Computed values

Crystal & Symmetry & Theory & Remark & Magnetic moment per formula unit [μB] \\
\hline
rhombohedral La$_{2}$Co$_{5}$ & R$\bar{3}$m, No. 166 & DFT-r2SCAN & - & 1.89 \\
monoclinic Tc$_{2}$FeP$_{4}$ & Cm, No. 8 & DFT-r2SCAN & - & 0.00 \\
CrMn3Te4 & C2/m & HSE03 & another spin order may be lower & 1.00 \\
cubic Sc$_{3}$Mn$_{3}$B & Fd$\bar{3}$m, No. 227 & DFT-PBE & another spin order may be lower & 3.21 \\
LaAsO3 & P21/m & r²SCAN+rVV10 & - & 0.00 \\
rhombohedral LiLuS$_{2}$ & R$\bar{3}$m, No. 166 & r²SCAN+rVV10 & - & 0.00 \\
Fe2Co & Cmmm & DFT-r2SCAN & - & 7.21 \\
monoclinic TlBi$_{2}$O$_{2}$Cl$_{5}$ & C2/m, No. 12 & HSE06+D3 & - & 0.00 \\
tetragonal Sc$_{5}$CoAg$_{4}$ & P4/mmm, No. 123 & DFT-r2SCAN & another spin order may be lower & 0.62 \\
cubic Ba$_{4}$HfBi$_{4}$ & P$\bar{4}$3n, No. 218 & r²SCAN+rVV10 & - & 0.00 \\
trigonal MnCo$_{4}$P & P3m1, No. 156 & DFT-r2SCAN & - & 9.82 \\
orthorhombic La$_{3}$Zn$_{11}$ & Immm, No. 71 & r²SCAN+rVV10 & - & 0.00 \\
monoclinic Rb$_{2}$Fe$_{2}$O$_{3}$F$_{2}$ & C2/m, No. 12 & DFT-r2SCAN & - & 0.00 \\
cubic ZrCu & Pm$\bar{3}$m, No. 221 & DFT-r2SCAN & - & 0.8 \\
CrAl3 & Pm-3m & DFT-r2SCAN & - & 2.94 \\
rhombohedral Ca$_{3}$TaO$_{6}$ & R$\bar{3}$, No. 148 & DFT-r2SCAN & - & 1.0 \\